Compound	Space group	Case	Method	Result
Ba4ZrO6 (barium zirconium oxide)	R-3c	T = 600 K	r²SCAN	100 × F_cubic/F_harmonic at classical thermal displacements 23; percent 4-phonon contribution to τ⁻¹ of heat-carrying phonons 18; percentage of κ_lat carried by phonon coherences 40
BeO2 (beryllium oxide)	Pa-3	-	N12	frequency of the lowest Γ-point optical mode (negative values denote imaginary frequencies) 381.7 cm-1; mean high-frequency relative permittivity 3.560; zero-frequency electronic refractive index (directional average) 1.887; signed birefringence (nε − nω) 0.000
Li4Ho3TmS8 (lithium holmium thulium sulfide)	R-3m	-	r²SCAN	hole effective mass in the ab plane 2.1 m_0; effective hole mass along the crystallographic c axis 0.45 m_0
IrRhZn4Si2 (iridium rhodium zinc silicide)	P-6m2	-	PET-OMAD-S (machine-learned potential)	bulk modulus 150 GPa
Rb3BaSrTaO6	C2	-	G0W0 from r2SCAN	calculated Eg^G₀W₀ 5.07 eV
Mn5Rh intermetallic	P4/mmm	-	PBEsol	bulk modulus 191 GPa
Pt2AuS4 (platinum gold sulfide)	P2/m	-	r²SCAN	calculated band gap Eg 0.4 eV
Ag2HgSnSe3S	Cm	119Sn Mössbauer spectrum	r2SCAN+rVV10	isomer shift at Sn nuclei (CaSnO3 or SnO2 standard) 1.65 mm/s; ΔEQ(Sn) -0.16 mm/s; principal EFG component Vzz at the Sn site 1.68 ×10²¹ V/m²; asymmetry parameter of the electric field gradient at Sn 0.88